| Formula | Symmetry | Method | Remark | Result |
|---|---|---|---|---|
| MnIrO₄ | P2₁ | r2SCAN+D3(BJ) | doubtful; another spin order may be lower | total magnetic moment per formula unit 2.02 μB |
| YCrFeCoC | Pmmm | optPBE-vdW | another spin order may be lower | net magnetic moment 1.80 μB per formula unit |
| monoclinic La₂CoMnO₆ | - | r²SCAN | - | total magnetic moment 6.0 μB/formula unit |
| V4SiSe8 | F-43m | PBEsol | other calculations of this phase find no net moment | total magnetization per formula unit 3.98 μ_B |
| Ag₆NiF₁₂ | R3̄ | r2SCAN+U | - | magnetic moment per formula unit 2.00 μB |
| Co3Ru3Ni2Cu6 | Amm2 | PBEsol | another spin order may be lower | total spin moment 3.60 μB per formula unit |
| AgZnGaS₃ | Cm | r2SCAN+rVV10 | - | net moment 0.00 μB/formula unit |
| ZnPt₂O₆ | P3̄1m | r²SCAN | - | total magnetic moment 2.00 μB/formula unit |
| Mn₂Bi₂Rh₂O₉ | Pbam | r²SCAN | another spin order may be lower | total spin moment 10.01 μB/formula unit |
| FeMoPBi | P3m1 | SCAN | another spin order may be lower | total spin moment 1.73 μB per formula unit |
| Mg₂GeTe₄ | Fd3̄m | r2SCAN+rVV10 | - | magnetic moment per formula unit 0.00 μB |
| LuHgIn | P63mc | r²SCAN | - | total spin moment per formula unit 0.00 μB |
| NaV2F7 | Cmmm | PBE+U | - | total magnetic moment 0.00 μB per formula unit |
| YBi2HO4 | P4/mmm | r²SCAN | - | net moment per formula unit 0.00 μB |
| L12 Pt₃Mn | - | PBEsol | - | total spin moment 4.21 μB/formula unit |
| SrCo₂BeSi | P4/nmm | r²SCAN | - | magnetic moment per formula unit 0.00 μB |
| KCu₂Te₂ | I4/mmm | r²SCAN | - | magnetic moment per formula unit 0.00 μB |
| Ba₄Ti₃Si₃O₁₆ | Cm | r²SCAN | - | net moment 0.00 μB/formula unit |
| Cu₁₆Hg₈Si₇PoTe₃₂ | Cm | HSEsol | - | total magnetic moment 0.00 μB/formula unit |
| LiB | R3̄m | r²SCAN | - | magnetic moment 0.00 μB per formula unit |
| Heusler MnNi₂Ge | Fm3̄m | PBE | - | magnetic moment per formula unit 3.93 μB |
| pyrochlore Lu₂Ru₂O₇ | - | HSE06 | other calculations of this phase find no net moment | net moment 4.00 μB/formula unit |
| Mn₂IrPt | I4/mmm | r²SCAN | - | total magnetization per formula unit 0.00 μ_B |
| Sr₃PbTe₄ | P4/mmm | r2SCAN+rVV10 | - | magnetic moment 0.00 μB/formula unit |